DFT results

Nb5Ti (Cmmm), under 2.5 GPa by r²SCAN -> volume 17.6 Å3/atom
InZnAsTe (R3m) by r2SCAN + SOC (remark: The undoped crystal's own electrons and holes change the coefficient by 10 μV/K or more up to 10¹⁸ per cm³ at 600 K and up to 10¹⁹ at 900 K, and the second set's often at heavier doping and lower temperature too. Those values hang on the gap, and on giving electrons and holes the same relaxation time. r2SCAN usually makes a gap too narrow. HSE06 gives these bands a gap of 0.81 eV) -> σ/τ at zero doping and T = 300 K 7e-05 ×10¹⁸ per Ω m s, σ/τ at zero doping and T = 600 K 0.024 ×10¹⁸ per Ω m s, σ/τ at zero doping and T = 900 K 0.21 ×10¹⁸ per Ω m s
Ga2BaO4 (Cc), holes by HSE06 + SOC (remark: The holes are so heavy that they may hop rather than move in bands, which the calculation assumes) -> max. power factor/τ (T = 300 K) 9.9 ×10¹⁰ W/(m K² s), max. power factor/τ (T = 600 K) 12 ×10¹⁰ W/(m K² s), max. power factor/τ (T = 900 K) 12 ×10¹⁰ W/(m K² s)
Fe4ZrSc2Si4 (Immm) by r²SCAN -> zz component of the Sc electric-field-gradient tensor in its principal axis system -1.33 ×10²¹ V/m², scandium electric field gradient (EFG) asymmetry parameter 0.71, absolute value of the nuclear quadrupole coupling constant of scandium 7.09 MHz, highest-frequency Sc NQR line 1.44 MHz, zz component of the Zr electric-field-gradient tensor in its principal axis system -2.66 ×10²¹ V/m², zirconium electric field gradient (EFG) asymmetry parameter 0.49
Mo2W3Nb2 (R-3m) by r²SCAN -> critical temperature Tc (Coulomb pseudopotential μ* = 0.10) 0.00 K, critical temperature Tc (Coulomb pseudopotential μ* = 0.16) 0.00 K
Ca4P2O (001) covered by RuSi (100) by r2SCAN+rVV10 -> work per unit area to separate the interface into two free surfaces 2.57 J/m2, d_min (film–substrate) 2.37 Å, interfacial dipole shift 1.70 eV
PaCsF6 (R-3) by r2SCAN shifted to the HSE06 gap + SOC -> direct absorption onset at α = 1 μm⁻¹ 7.17 eV, calculated absorption onset relative to the band gap 0.74 eV, direct absorption onset at α = 10 μm⁻¹ 7.93 eV, linear absorption coefficient (direct transitions, 589 nm) 0.00 per μm, maximum theoretical PV efficiency for a 0.5-micrometer-thick absorber (direct absorption only) 0.0 %
Ni4LaSi(201) (Cmmm), NSP calculation by LDA -> surface energy γ 1.93 J/m2